With r2SCAN+rVV10, we obtain for AgMg(110) on CaMoO4(112) (scheelite structure) (remark: this method failed its lab check) an interfacial cleavage energy of 0.86 J/m², an interfacial work of adhesion (bounded above by 2γ of the metal) of 0.86 J/m² and a Young–Dupré contact angle of 102 degrees. With r2SCAN+rVV10, we obtain for P63/mmc Dy(0001) on Pm-3n Nb3Pt(111) a work of separation (WoS) of 3.70 J/m², a minimum interfacial distance of 2.75 Å and a ΔΦ (Dy relative to Nb3Pt) of -0.68 eV. With r2SCAN+rVV10, we obtain for cubic ZnAl2O4(111) on rocksaline MgMoN2(0001) a minimum interfacial distance of 2.01 Å. Calculations on a Ta vacancy in LaTa3O9 in No. 62 (4a site at x = 0, y = 0, z = 0, growth conditions giving the lowest defect formation energy) with r2SCAN with HSE06 band edges yield an E_f(q = -4, EF = E_VBM) of 14.02 eV and an E_f(q = -5, EF = E_VBM) of 15.53 eV. Calculations on HfPt2Al in Fm-3m with HSE06 hybrid DFT yield a ΔHf of -1.15 eV/atom. With r2SCAN+rVV10, we obtain for Sr3P2 in No. 122 a CBM effective mass of 0.34 mₑ. Calculations on SmIrIn in No. 189 with r2SCAN meta-GGA (remark: 4f levels left out) yield a calculated band gap with SOC of 0.00 eV. Calculations on holes in B8O in Cm with HSE06 + spin-orbit coupling yield a thermoelectric power at 600 K and a carrier density of 1e+18 cm⁻³ of 521 μV K⁻¹, a thermoelectric power at 600 K and a carrier density of 1e+19 cm⁻³ of 325 μV K⁻¹, a thermoelectric power at 600 K and a carrier density of 1e+20 cm⁻³ of 155 μV K⁻¹ and a thermoelectric power at 600 K and a carrier density of 1e+21 cm⁻³ of 118 μV K⁻¹. With r2SCAN meta-GGA, we obtain for Ba2Mg3In4Ga in No. 115 an average Bader volume of Ba of 30.3 Å³, an average Bader volume of Mg of 10.1 Å³, an average Bader volume of In of 41.9 Å³ and an average Bader volume of Ga of 27.6 Å³. Calculations on Cd2SnSiP4 in No. 82 with r2SCAN meta-GGA yield an averaged Cd self-IFC of 93 N/m, an averaged Sn self-IFC of 186 N/m, an averaged Si self-IFC of 229 N/m and an averaged P self-IFC of 174 N/m. Calculations on Ca2MnGaSe5 in No. 36 with r2SCAN meta-GGA yield a Mn magnetic moment of 4.00 Bohr magnetons. With r2SCAN+rVV10, we obtain for KInTe2 in No. 140 an average Bader volume of K of 21.7 Å³, an average Bader volume of In of 22.7 Å³ and an average Bader volume of Te of 45.6 Å³. Calculations on interstitial Al in amorphous AlN (mean over sites) with HSE06 hybrid DFT (remark: this method failed its lab check in oxides; a learned potential made the glass; only 3 of 6 sites gave a value) yield a defect U_eff, charge state +2 of -0.11 eV. Calculations on ScCuAl in No. 74 with r2SCAN meta-GGA yield a ΔHf of -0.46 eV/atom. Calculations on valence-band holes in Ba2Sr(AsO4)2 in No. 166 with HSE06 + spin-orbit coupling yield a thermoelectric power at 900 K and a carrier density of 1e+18 cm⁻³ of 840 μV K⁻¹, a thermoelectric power at 900 K and a carrier density of 1e+19 cm⁻³ of 642 μV K⁻¹, a thermoelectric power at 900 K and a carrier density of 1e+20 cm⁻³ of 443 μV K⁻¹ and a thermoelectric power at 900 K and a carrier density of 1e+21 cm⁻³ of 247 μV K⁻¹. Calculations on Cs2Hg6S7 in P42nm with vdW-DF3-opt2 yield a lattice parameter a of 14.066 Å and a c lattice constant of 4.186 Å. When it is measured, a = 14.063, c = 4.189 Å (tetragonal, 215 K). Calculations on CuTi3S6 in R-3 (element: Cu) with r2SCAN, harmonic yield a minimum optical phonon frequency at q = 0 (r2SCAN, imaginary given as negative) of 78 cm^-1, an ω_max(Γ) (r2SCAN, no LO-TO splitting) of 393 cm^-1, a lowest phonon frequency at cell-doubling wave vectors from r2SCAN (negative values denote imaginary modes) of 51 cm^-1, a largest imaginary phonon frequency (r2SCAN, given as negative, 0 if none) of 0 cm^-1, a phonon cutoff frequency from r2SCAN of 421 cm^-1 and a r2SCAN phonon frequency averaged over all modes of 225 cm^-1. With r2SCAN meta-GGA, we obtain for Pt3Mg in No. 221 (remark: doubtful) a density of states within about 0.2 eV of the Fermi energy of 0.927 states/eV per atom and a mean Fermi speed of 4.173 10⁵ m/s. Calculations on ZrFe5Ga7 in No. 44 with r2SCAN meta-GGA yield a Zr-site Vzz of 2.98 ×10²¹ V/m², a zirconium electric field gradient (EFG) asymmetry parameter of 0.32, an absolute value of the nuclear quadrupole coupling constant of zirconium of 12.7 MHz and a highest pure quadrupole resonance frequency of zirconium of 3.73 MHz. Calculations on Sr7Ca3 in C2/m with r2SCAN meta-GGA yield a cell volume per atom of 51.8 Å³ per atom. With HSE06 hybrid DFT, we obtain for UNCl in No. 12 a calculated band gap Eg of 1.29 eV. With r2SCAN meta-GGA, we obtain for LiMoO2(PO4) in No. 14 an average Bader volume of Li of 3.2 Å³, an average Bader volume of Mo of 9.0 Å³, an average Bader volume of P of 2.7 Å³ and an average Bader volume of O of 15.4 Å³. Calculations on Rb2SnTe3 in P-1 with r2SCAN+rVV10 yield an average Bader volume of Rb of 30.9 Å³, an average Bader volume of Sn of 26.2 Å³ and an average Bader volume of Te of 55.5 Å³. Calculations on RaPr2PdO5 in No. 127 with r2SCAN meta-GGA yield a ΔHf of -2.80 eV/atom.